Calculated properties

AuSn2 (Pa-3) by r²SCAN -> width of the hyperbolic range of photon energy 0.00 eV, least plasma energy over polarisations 5.66 eV, contrast of the reflectance between polarisations at 633 nm 0 points, mean ε2 of the transitions between bands from 800 to 2500 nm 47.4
tin(IV) selenide, two-dimensional crystal, biaxial strain ε∥ = +3% by PBEsol (remark: doubtful) -> hole mass (harmonic mean over directions) 0.362 m_e